* KTlO2 (R-3m), hole-type charge carriers: r2SCAN + SOC (remark: The undoped crystal's own electrons and holes change the coefficient by 10 μV/K or more up to 10¹⁸ per cm³ at 900 K, and the second set's often at heavier doping and lower temperature too. Those values hang on the gap, and on giving electrons and holes the same relaxation time. r2SCAN usually makes a gap too narrow. HSE06 gives these bands a gap of 2.04 eV) Seebeck coefficient at 900 K (doping 1e+18 per cm³) 782 μV/K, Seebeck coefficient at 900 K (doping 1e+19 per cm³) 692 μV/K, Seebeck coefficient at 900 K (doping 1e+20 per cm³) 495 μV/K, Seebeck coefficient at 900 K (doping 1e+21 per cm³) 298 μV/K
* Cu2MgMnS4 (I-42m): HSE06 computed gap of one spin 3.86 eV
* Al (Fm-3m): r2SCAN0 Debye temperature 540 K; vs experiment: Debye temperature = 398 K (representative value)
* Ta4BC2 (Cmcm): r²SCAN unscreened plasma energy of free electrons 3.43 eV, least unscreened plasma energy over polarisations 3.01 eV, lowest plasmon 23.21 eV, plasmonic quality −ε1/ε2 at 633 nm 0.06, sunlight absorbed by an opaque piece 43 %, daylight through a 10 nm film 22 %
* Cs4V2O7 (C2/m): r2SCAN shifted to the HSE06 gap refractive index at 589 nm (at 42° from c) 1.77, refractive index at 589 nm (along b) 1.85, refractive index at 589 nm (at 28° from a) 1.86
* La3Te2S (P-3m1): PBEsol + SOC phonon-limited resistivity at 300 K 35.0 μΩ cm
* RbAgAsCl6 (C2): r²SCAN (remark: doubtful: two programs disagree under PBEsol) lattice constant c 6.986 Å, mean distance from the Rb site to its 6 nearest neighbours 3.306 Å
* Ca6MgIn5 (Cmmm): r²SCAN resistivity times mean free path along worst axis 24.5 ×10⁻¹⁶ Ω m²
* Yb4Cu2Sn5 (Pmmn): r²SCAN electrons per atom (filled shells, Yb 5d) 1.8, band centre from the Fermi level (filled shells, Yb 5d) -3.22 eV, electrons per atom (filled shells, Yb 4f) 13.7, band centre from the Fermi level (filled shells, Yb 4f) -0.29 eV, electrons per atom (filled shells, Cu 3d) 9.7, band centre from the Fermi level (filled shells, Cu 3d) -3.33 eV
* Ta2VFe3 (R-3m), +4.5% biaxial strain in the (0001) plane: r²SCAN (remark: doubtful) magnetic moment 0.98 μB per atom
* KBaPb2Hf2TiTaS12 (P-1): Meep, on r2SCAN with the gap of HSE06 wire-grid extinction ratio at 248 nm 53.0 dB, wire-grid transmittance at 248 nm 41 %
* Ag6Sn (R-3m): r²SCAN electrons per atom (filled shells, Ag 4d) 9.9, band centre from the Fermi level (filled shells, Ag 4d) -4.88 eV, electrons per atom (filled shells, Sn 5s) 1.7, band centre from the Fermi level (filled shells, Sn 5s) -7.55 eV, electrons per atom (filled shells, Sn 5p) 3.3, band centre from the Fermi level (filled shells, Sn 5p) -3.27 eV
* thallium tetrathiophosphate (Pnma), at 300 K: r2SCAN+rVV10 median free path (heat carriers) 6.9 nm, median speed (heat carriers) 0.98 km/s, median lifetime (heat carriers) 6.8 ps
* CaCuAs (P63/mmc): r²SCAN nearest neighbours (Cu–As) 2.40 Å, nearest neighbours (Ca–Cu) 3.12 Å
* ordered Mg0.25Zn0.75O (Pmn21), vacant O site (Va_O), site 2a at 0 0.17 0.62: r2SCAN with HSE06 band edges (remark: further charges may be stable) transition level above valence band (+2/0) 1.94 eV, transition level below conduction band (+2/0) 1.26 eV
* Rh2ZrIn (Fm-3m): r²SCAN interband ε2 (0.5 eV) 7.3, interband ε2 (0.75 eV) 13, interband ε2 (1 eV) 24, interband ε2 (1.25 eV) 21, interband ε2 (1.5 eV) 17, interband ε2 (2 eV) 13
* lithium dihydrogen arsenate (Pna21): r2SCAN shifted to the HSE06 gap refractive index at long wavelengths 1.56, electronic permittivity 2.45, refractive index at 589 nm 1.58, birefringence at long wavelengths 0.055, birefringence at 589 nm 0.058, Abbe number 61
* In3Al3Sb2As4 (P3m1), -2% biaxial strain in the (11-20) plane: HSE06 computed smallest direct gap 0.913 eV, energy relative to the unstrained cell 8.629 meV/atom, mean in-plane stress, positive in tension -2.519 GPa
* YScRuPt (F-43m): r²SCAN colour CIELAB (L*) 72, colour CIELAB (a*) 9, colour CIELAB (b*) 6, colour CIELAB (C*) 11
* Na2CuH3 (Cmce), substitutional Mg impurity at the Cu site (Mg_Cu): HSE06 (remark: further charges may be stable) transition level above valence band (+1/-1) 2.63 eV, transition level below conduction band (+1/-1) 1.02 eV
* Ga4N3P (Cm): r²SCAN reflectance at 589 nm 21.90 %, refractive index at 589 nm 2.750, refractive index at 193 nm 2.751, extinction coefficient at 193 nm 1.707
* MgAs2Se4 (C2/m): r²SCAN field gradient Vzz (Mg) 1.26 ×10²¹ V/m², field gradient's asymmetry (Mg) 0.05, quadrupole coupling size (Mg) 6.04 MHz, highest NQR line (Mg) 1.81 MHz, field gradient Vzz (As) -2.10 ×10²¹ V/m², field gradient's asymmetry (As) 0.55
* SrCa2AlO (P4/mmm): r²SCAN absorption of a small sphere in water (400 to 700 nm) 18 μm²/μm³, absorption of a small sphere in water (700 to 1350 nm) 13 μm²/μm³
* amorphous Ta52Ti21Ge20Hf7 oxide: r2SCAN+rVV10 (remark: a learned potential made the glass) density 6.28 g/cm³
* MgCo2Cl6 (C2/m): r2SCAN+U+rVV10 quadrupole coupling size (Co) 6.92 MHz, highest NQR line (Co) 1.48 MHz
* Zr4Al(001) slab (I4/m), 6.4 Å film: r²SCAN mean distance to the nearest neighbour 2.975 Å, distance between the film's outermost nuclei 4.182 Å, shortest distance between two atoms 2.958 Å
* Hf2ZnC (R-3m): r²SCAN unscreened plasma energy of free electrons 4.14 eV, least unscreened plasma energy over polarisations 3.26 eV, lowest plasmon 16.42 eV, plasmonic quality −ε1/ε2 at 633 nm 0.13, sunlight absorbed by an opaque piece 48 %, daylight through a 10 nm film 38 %
* zinc selenate (Cmcm): r²SCAN electron Frohlich coupling 2.15, electron polaron binding 106 meV, electron polaron mass 0.59 m_e, hole Frohlich coupling 4.66, hole polaron binding 238 meV, hole polaron mass 7.3 m_e
* WCu3 (Pm-3m), on the lattice of WRu3: PBEsol lowest optical phonon at the zone centre (negative if imaginary) 81.53 cm⁻¹
* Tb3Ge2ReO12 (I41/a), no spin: r²SCAN density 7.67 g/cm³
* CdIn2SiN4 (I-42m), at 10 GPa: MACE-MPA-0 (machine-learned potential) lowest optical phonon at the zone centre (negative if imaginary) 97.95 cm⁻¹
* Zn4SeS2Te (Cm), +3.6% uniaxial strain along [100], other dimensions held: Stillinger-Weber (force field) lowest optical phonon at the zone centre (negative if imaginary) 83.36 cm⁻¹